Simulation summary

## Pt4 Rh4 Sn1 in I4/mmm
r²SCAN results
energy above hull: 38 meV/atom
cohesive energy: 5.46 eV/atom
states at Fermi level: 1.03 per eV per atom
unenhanced Sommerfeld coefficient: 21.87 mJ/(mol K²)
density: 16.13 g/cm³
formation energy with spin-orbit coupling: -0.142 eV/atom

## Pb3 S2 Se1 in P3̄m1
GGA-PBEsol results
entropy at 298.15 K: 278.94 J/(mol K)

## cubic NaClO₃
r²SCAN results
vibrational entropy (50 K): 12.0 J/(mol K)
vibrational entropy (100 K): 40.0 J/(mol K)
vibrational entropy (200 K): 85.5 J/(mol K)
vibrational entropy (298 K): 119.5 J/(mol K)
vibrational entropy (600 K): 191.0 J/(mol K)
vibrational entropy (1000 K): 250.5 J/(mol K)
experiment: standard entropy = 123.4 J/(mol K) (cubic)

## As2 La1 Mg2 in P3̄m1
PET-OMAD-S (machine-learned potential) results
lowest optical phonon at the zone centre (negative if imaginary): 111.5 cm⁻¹
mean linear thermal expansion coefficient at 300 K: 9.114 10⁻⁶/K
mean Grüneisen parameter at 300 K: 0.962
heat capacity at constant pressure at 300 K: 118.50 J/(mol K)
entropy at 298.15 K: 174.05 J/(mol K)